{"compound": "MgP4", "space_group": "P21/c", "method": "r2SCAN meta-GGA", "unit cell volume [Å³]": 197.4, "number of atoms in the cell": 10}
{"compound": "PdCu3", "space_group": "R-3m", "method": "HISS", "unit cell volume (hexagonal axes, 12 atoms) [Å³]": 153.5, "volume per atom [Å³]": 12.79}
{"compound": "Nb5Mo", "space_group": "Cmmm", "method": "DFT (PBEsol)", "unit cell volume (Z = 2) [Å³]": 205.0, "volume per atom [Å³]": 17.08}
{"compound": "CoNiB2", "space_group": "C2/m", "method": "HSEsol+SOC", "cell volume [Å³]": 120.1, "number of formula units Z": 4}
{"compound": "CdSnI4", "space_group": "C2/m", "method": "DFT-LDA", "unit-cell volume [Å³]": 435.4, "number of atoms in the cell": 12}
{"compound": "MgGa2Se4", "space_group": "I-42m", "method": "PET-MAD-S 1.6 (machine-learned potential)", "cell volume V [Å³]": 354.3, "number of atoms in the cell": 14, "volume per atom [Å³]": 25.31}
{"compound": "Pd2Bi2Te", "space_group": "Cmc21", "method": "r2SCAN meta-GGA", "unit cell volume [Å³]": 476.8, "number of formula units Z": 4}
{"compound": "PtNiGe2", "space_group": "Pmn21", "method": "r2SCAN meta-GGA", "cell volume V [Å³]": 119.9, "number of atoms in the cell": 8, "volume per atom [Å³]": 14.98}
{"compound": "Rh4NiAu", "space_group": "P4/mmm", "method": "DFT (PBEsol)", "unit cell volume (6 atoms) [Å³]": 81.69}
{"compound": "Co3B2", "space_group": "P-1", "method": "r2SCAN meta-GGA", "cell volume (Z = 8) [Å³]": 329.6, "volume per atom [Å³]": 8.240}
{"compound": "Te2Se", "space_group": "P63mc", "method": "BEEF-vdW", "conventional cell volume (Z = 2) [Å³]": 194.8, "volume per atom [Å³]": 32.47}
{"compound": "LiAlSnO4", "space_group": "Imma", "method": "r2SCAN meta-GGA", "unit-cell volume [Å³]": 289.0, "number of atoms in the cell": 28}
{"compound": "CsGeF3", "space_group": "R3m", "method": "r2SCAN meta-GGA", "volume of the unit cell (hexagonal axes, 15 atoms) [Å³]": 319.5, "volume per atom [Å³]": 21.30}
{"compound": "MgGaBSe2STe", "space_group": "P1", "method": "r2SCAN meta-GGA", "unit cell volume (7 atoms) [Å³]": 167.9, "volume per atom [Å³]": 23.98}
{"compound": "KMnNpTe3", "space_group": "P21/m", "method": "r²SCAN+rVV10", "unit cell volume (Z = 2) [Å³]": 423.7, "volume per atom [Å³]": 35.31}
{"compound": "Fe2Ru3CoAl6", "space_group": "Amm2", "method": "r2SCAN meta-GGA", "conventional cell volume (24 atoms) [Å³]": 304.6}
{"compound": "RbSn2AsBr2", "space_group": "P-6m2", "method": "LAK", "unit-cell volume (Z = 1) [Å³]": 205.2}
{"compound": "SiHI", "space_group": "P21/m", "method": "r²SCAN+D4", "conventional cell volume (6 atoms) [Å³]": 164.0}
{"compound": "CdHgTe2", "space_group": "Cm", "method": "Stillinger-Weber (force field)", "unit cell volume [Å³]": 812.1, "number of formula units Z": 6, "volume per atom [Å³]": 33.84}
{"compound": "Ga3AlPAs3", "space_group": "P3m1", "method": "PET-OMat-S (machine-learned potential)", "unit-cell volume [Å³]": 183.9, "number of formula units Z": 1, "volume per atom [Å³]": 22.99}
{"compound": "Pd2Cd3", "space_group": "P-3m1", "method": "HSE06 hybrid DFT", "conventional cell volume [Å³]": 99.96, "number of atoms in the cell": 5}
{"compound": "Fe6Ni5Rh", "space_group": "Cmmm", "method": "r2SCAN meta-GGA", "unit cell volume [Å³]": 276.7, "number of formula units Z": 2}
{"compound": "KNaThP2", "space_group": "P-3m1", "method": "r²SCAN+rVV10", "cell volume [Å³]": 276.3, "number of formula units Z": 2, "volume per atom [Å³]": 27.63}
{"compound": "PbZn4Se5", "space_group": "Imm2", "method": "r2SCAN meta-GGA", "unit cell volume [Å³]": 506.9, "number of formula units Z": 2}